r2SCAN gives Ni4H3 (space group I-42m) a cell volume V of 102.6 Å³ and a number of formula units Z of 2.

LDA predicts that CsNaMg2As2 (space group P4mm) has a cell volume V (6 atoms) of 163.2 Å³ and a volume per atom of 27.20 Å³.